Computed values

Calculations on monoclinic Cd2Cl3 (cadmium chloride) in No. 12 with PBEsol, on the structure from r2SCAN+rVV10, of the electrons alone yield an index of refraction (GGA-PBEsol) of 1.996 and a PBEsol birefringence of 0.203. Calculations on orthorhombic Ca-Mg-Pd compound CaMg2Pd in No. 63 with DFT (r2SCAN) yield an energy width of the hyperbolic regime of 0.00 eV, a C*ab of 13, a lightness in CIE L*a*b* colour space of 88, an a* value of -1, a b* of 13 and a minimum plasma frequency over polarization directions of 4.64 eV. Calculations on cubic Li-Rh-Tl compound LiRhTl2 in No. 225 with DFT (PBEsol) yield a volume of 18.0 A^3/atom. With r2SCAN+U, we obtain for tetragonal LiMg6CrO8 (lithium magnesium chromium oxide) in No. 123 a largest local moment of 2.46 μ_B, a spontaneous magnetization of 0.00 T and a FM stabilisation energy against the most favourable competing order of -49 meV per magnetic atom. Calculations on monoclinic B2O6RbTa in No. 8 with DFT (r2SCAN) yield a ρ of 4.49 g/cm^3, a decomposition energy (negative if stable) of -4 meV per atom and an energy of cohesion of 6.59 eV atom⁻¹. Calculations on trigonal HfLuO6Sb in No. 149 with hybrid DFT (HSE06) yield a volume of 12.9 A^3/atom. Calculations on rhombohedral HLiS in No. 160 with r2SCAN+rVV10 yield a hole effective mass in the heaviest direction of 3.43 m_0, a vertical energy spacing from the valence band edge to the next band below of 0.00 eV, a minimum same-k energy spacing from the lowest conduction band to the next near the conduction band minimum of 3.15 eV, a minimum energy spacing between the highest and second-highest valence bands near the band edge of 0.00 eV, an abs(Ec↑ − Ec↓) of 0.00 eV and an energy separation between the VBM and the opposite-spin valence band edge of 0.00 eV. Calculations on tetragonal Fe-Co-Ga compound Fe3Co4Ga in No. 123 with DFT (r2SCAN) yield a ρ of 8.56 g/cm^3, a decomposition energy (negative if stable) of 1 meV per atom, an energy of cohesion of 4.71 eV atom⁻¹ and a total density of states (TDOS) at EF of 0.17 per eV per atom.